Calculated properties

r²SCAN+rVV10 gives Rb3KCu2Sb2 (Pm) an energy above hull of 43 meV/atom, a cohesive energy of 2.54 eV/atom, a density of 4.03 g/cm³ and a formation energy with spin-orbit coupling of -0.376 eV/atom.
GGA-PBEsol gives the (010) face of monoclinic KO3I (P21/m) (6.4-Å-thick slab) a mean distance to the nearest neighbour of 1.978 Å, a distance between the film's outermost nuclei of 5.449 Å and a shortest distance between two atoms of 1.806 Å.
HSE gives trigonal IrAlMgKO6 (P312) a calculated band gap of 1.98 eV.
r²SCAN gives monoclinic Mn2NbP12 (C2/c) a Neel temperature of 41 K, a mean field temperature of 95 K, a Curie Weiss temperature of -96 K, a magnon bandwidth of 69 meV, a fastest magnon speed of 54 km/s and a slowest magnon speed of 13 km/s.
r²SCAN+SOC predicts that the (100) face of tetragonal Y2CaAs2 (P4/mbm) (11.6-Å-thick slab) has a work function of 3.56 eV.
r²SCAN gives Sr3AlPO3 (P63/mmc) a volume of 21.6 Å³/atom.
r²SCAN+rVV10 predicts that alpha-InCl (P213) has an energy of formation of -1.01 eV/atom. As measured, it has a formation enthalpy of -44.6 kcal/mol (single crystal, 298 K).
HSE06 + spin-orbit coupling predicts that p-type transport in 2H-WS2 has a highest power factor over relaxation time (300 K) of 4.8 ×10¹⁰ W/(m K² s) and a highest power factor over relaxation time (900 K) of 27 ×10¹⁰ W/(m K² s).
HISS gives tetragonal ZrGeSb (P4/nmm) (uniaxial strain ∥ [001]: -1%) a lowest optical phonon at the zone centre (negative if imaginary) of 103.4 cm⁻¹.
r²SCAN+rVV10 gives PdGeSeS2 (C2/m) a mean on site force constant (Pd) of 190 N/m, a mean on site force constant (Ge) of 241 N/m, a mean on site force constant (Se) of 161 N/m and a mean on site force constant (S) of 156 N/m.
r²SCAN+rVV10 with HSE06 band edges gives Sb vacancy in stibioclaudetite (SbAsO3) (P21/c) (in the growth that favours it most) (remark: further charges may be stable) a formation energy with Fermi level at valence band top (charge +1) of 2.24 eV, a formation energy with Fermi level at valence band top (charge 0) of 4.84 eV, a formation energy with Fermi level at valence band top (charge -1) of 5.93 eV and a formation energy with Fermi level at valence band top (charge -3) of 10.37 eV.
HSEsol predicts that cubic SnSc3 (Pm-3m) has a calculated band gap of 0.00 eV.